Computed values

| crystal | symmetry | system | method | result |
|---|---|---|---|---|
| BaGdCl5 | C2/c, monoclinic | - | harmonic phonons (r2SCAN, with PBEsol's Born charges) | upper-to-lower edge frequency ratio of the lowest phonon band gap (r2SCAN, 1 if no gap) 1; r2SCAN-calculated energy of zero-point motion 26.3 meV/atom; DFT (r2SCAN) vibrational entropy at T = 298 K 267.4 J/(mol K); harmonic vibrational heat capacity at 298 K calculated with r2SCAN 166.6 J/(mol K) |
| ThOs2P2 | Pnma, orthorhombic | - | r2SCAN+rVV10, harmonic | upper-to-lower edge frequency ratio of the lowest phonon band gap (r2SCAN, 1 if no gap) 1.48; r2SCAN-calculated energy of zero-point motion 41.1 meV/atom; DFT (r2SCAN) vibrational entropy at T = 298 K 144.0 J/(mol K) |
| ordered Hf0.25Ti0.75N | Pm-3m, cubic | - | r2SCAN, harmonic | upper-to-lower edge frequency ratio of the lowest phonon band gap (r2SCAN, 1 if no gap) 1.55; r2SCAN-calculated energy of zero-point motion 67.6 meV/atom; DFT (r2SCAN) vibrational entropy at T = 298 K 35.6 J/(mol K) |
| Zr3O3N2 | P-1, triclinic | - | r2SCAN, harmonic | upper-to-lower edge frequency ratio of the lowest phonon band gap (r2SCAN, 1 if no gap) 1; r2SCAN-calculated energy of zero-point motion 68.7 meV/atom; DFT (r2SCAN) vibrational entropy at T = 298 K 150.4 J/(mol K) |
| HfSiO4 | I41/amd | element: O | r2SCAN+rVV10, harmonic | upper-to-lower edge frequency ratio of the lowest phonon band gap (r2SCAN, 1 if no gap) 1.01; r2SCAN-calculated energy of zero-point motion 88.6 meV/atom; DFT (r2SCAN) vibrational entropy at T = 298 K 90.6 J/(mol K); centroid of the O-projected phonon DOS calculated with r2SCAN 520 cm⁻¹; mean force constant of O (r2SCAN) 330 N/m; one-dimensional root-mean-square displacement of oxygen at 0 K from r2SCAN 0.0527 Å |
| Hf2TiN3 | I4/mmm, tetragonal | - | r2SCAN, harmonic | upper-to-lower edge frequency ratio of the lowest phonon band gap (r2SCAN, 1 if no gap) 1.6; r2SCAN-calculated energy of zero-point motion 63.2 meV/atom; DFT (r2SCAN) vibrational entropy at T = 298 K 122.4 J/(mol K) |
| Cd3SiO5 | P4/nmm | - | r2SCAN, harmonic | upper-to-lower edge frequency ratio of the lowest phonon band gap (r2SCAN, 1 if no gap) 1.49; r2SCAN-calculated energy of zero-point motion 65.0 meV/atom; DFT (r2SCAN) vibrational entropy at T = 298 K 212.4 J/(mol K) |
| CuZn7 | Fm-3m, cubic | - | r2SCAN, harmonic | upper-to-lower edge frequency ratio of the lowest phonon band gap (r2SCAN, 1 if no gap) 1; r2SCAN-calculated energy of zero-point motion 24.1 meV/atom; DFT (r2SCAN) vibrational entropy at T = 298 K 308.8 J/(mol K) |